First-principles data

r2SCAN meta-GGA run on CoNi2Rh9 (P4/mmm) finished: mean Bader basin volume (Co) = 10.0 Å³, mean Bader basin volume (Ni) = 10.4 Å³, mean Bader basin volume (Rh) = 14.2 Å³
PET-MAD-S 1.6 (machine-learned potential) run on Zn4Cd3S6Se (R3m, #160) finished: volume = 22.4 Å³ per atom
r2SCAN meta-GGA run on Ba2Ru3O8 (C2/m), neutral O vacancy, O-rich finished: formation energy = 3.34 eV
r2SCAN meta-GGA run on AgSb(PO4)2 (P-3) finished: electron density of states mass = 0.55 m_e, effective density of conduction states at 300 K = 1e+19 per cm³, distance to the next conduction band = 1.61 eV, hole mass = 4.8 m_e, hole density of states mass = 8.1 m_e, effective density of valence states at 300 K = 5.8e+20 per cm³
r2SCAN meta-GGA run on Na7Ti16O32 (I-42m) (remark: the magnetic order is undecided) finished: net magnetic moment = 0.05 μB per atom
r²SCAN+rVV10 run on AlY2Sb (Amm2, #38) finished: resistivity times mean free path along worst axis = 56.2 ×10⁻¹⁶ Ω m²
r²SCAN+rVV10 run on YSrBa2Se4 (P2/m, #10) finished: volume = 30.7 Å³ per atom
HSE06 hybrid DFT run on Ga2InP3 (I-4m2, #119), pressurized to 8 GPa finished: calculated band gap = 2.10 eV
r2SCAN meta-GGA run on Al2Ag2GeO6 (C2/m, #12) finished: distance to the next valence band = 1.24 eV
r2SCAN meta-GGA run on InAgCaF6 (P42nm, #102) finished: powder d = 0.70 pm/V, largest d with pump and harmonic polarised alike = 0.81 pm/V, Miller ratio = 0.328 pm/V
DFT-LDA run on MgZn4Se5 (I-4m2) finished: volume = 22.4 Å³ per atom
r²SCAN+rVV10 with HSE06 band edges run on triclinic HfZrO4(001) [baddeleyite (001)]/4H SiC(11-20) heterojunction finished: valence offset (film less substrate) = -2.60 eV, conduction offset (film less substrate) = -0.378 eV